Sr2MnIr4Ge3 in P-4m2, No. 115
functional: r2SCAN
unit cell volume: 187.2 Å³
number of atoms in the cell: 10
volume per atom: 18.72 Å³